{"formula": "Sc2(SeO3)3", "sg": "P63/m", "xc": "r²SCAN", "conventional cell volume (28 atoms) [Å³]": 445.2}
{"formula": "Ta₅Co₄Mo", "sg": "P4/mmm", "xc": "r²SCAN", "unit cell volume [Å³]": 145.2, "number of atoms in the cell": 10}
{"formula": "ZnMoN₂", "sg": "P3m1", "xc": "r²SCAN", "unit-cell volume [Å³]": 160.9, "number of atoms in the cell": 16, "volume per atom [Å³]": 10.06}
{"formula": "Tb₄GaSbS₉", "sg": "Aea2", "xc": "BLYP", "volume of the conventional unit cell (Z = 8) [Å³]": 2897, "volume per atom [Å³]": 24.14}
{"formula": "PtSi₂", "sg": "Pnnm", "xc": "HSE06", "unit-cell volume (Z = 2) [Å³]": 94.63}
{"formula": "In₂GeP₂", "sg": "Imm2", "xc": "r²SCAN", "volume of the conventional unit cell (20 atoms) [Å³]": 503.2}
{"formula": "PbCdTe₂", "sg": "R3̄m", "xc": "LDA", "unit cell volume (hexagonal axes, Z = 3) [Å³]": 349.3, "volume per atom [Å³]": 29.11}
{"formula": "InGa₃Te₄", "sg": "P3m1", "xc": "PBE+D3(BJ)", "unit cell volume [Å³]": 248.2, "number of formula units Z": 1}
{"formula": "LuNbO4", "sg": "P-4m2", "xc": "MACE-MPA-0+D3(BJ) (machine-learned potential)", "cell volume (Z = 1) [Å³]": 66.36}
{"formula": "Pb₃HgSe₂Te₂", "sg": "R3̄m", "xc": "GFN1-xTB (tight binding)", "unit cell volume (hexagonal axes, 24 atoms) [Å³]": 653.0, "volume per atom [Å³]": 27.21}
{"formula": "IrO₂", "sg": "P4₂/mnm", "xc": "mBEEF", "cell volume V (6 atoms) [Å³]": 63.29}
{"formula": "PbCd₄S₅", "sg": "I4/mmm", "xc": "PET-OMat-S (machine-learned potential)", "cell volume (Z = 2) [Å³]": 443.6}